Fe2TiAl (Fm-3m)
functional: r2SCAN meta-GGA
volume per atom: 12.1 Å³/atom

NbOF3 (Cmcm)
functional: r2SCAN+rVV10
elastic stiffness C44: 172 GPa
elastic stiffness C55: 27.8 GPa
elastic stiffness C66: 22.6 GPa

Cs$_{2}$LaPuO$_{6}$ (No. 225)
functional: r2SCAN meta-GGA
computed E$_{g}$: 1.96 eV

SrAgGaGe2 (I-4m2)
functional: r2SCAN meta-GGA
reflectance dip wavelength: 410 nm
reflectance at the dip: 51 %